## polar orthorhombic HfO2 (Pca2_1, no. 29), Si_{Hf}–Sr_{Hf}
HSE06 results
remark: some electrons of Si_Hf–Sr_Hf(-4) may be the host's own
metastable transition level above valence band (-3/-4): 5.28 eV
metastable transition level below conduction band (-3/-4): 0.81 eV